We ran derived from AMSET without the carriers' screening of phonons (r2SCAN's bands fitted to HSE06's, with spin-orbit coupling), and from the phonons' Boltzmann equation (r2SCAN) on Ba2ZnSb2 (#72) and found that its figure of merit zT at 600 K and optimal electron doping, with κ_l scaled from its 300 K value is 0.5459.